Calculated properties

Task: estimate the PET-MAD-S 1.6 (machine-learned potential) result for neutral Se_{Te} in a sheet of Se1 Te1 W1 (36-atom cell, from the pure elements).
Answer: E_form -0.82 eV

Q: What does r2SCAN+U give for Fe1 O6 Sb2 [P-31m]?
A: The calculated density is 6.13 g/cm3 and the decomposition energy (negative if stable) is 68 meV atom⁻¹.

Q: What does PBEsol give for Be1 Te1 [F-43m]?
A: The C44 is 50.80 GPa, the Poisson's ratio (Voigt–Reuss–Hill average) is 0.224, the longitudinal sound speed in the polycrystalline material is 4.752 km s⁻¹, the transverse wave speed cT in a polycrystalline solid is 2.834 km s⁻¹ and the θD^el is 333.1 K.

Q: What does PBE+D3(BJ) give for a sheet of HfSnS2Te2 [Pm] (1 layer)?
A: The cleavage energy is 0.34 J/m2.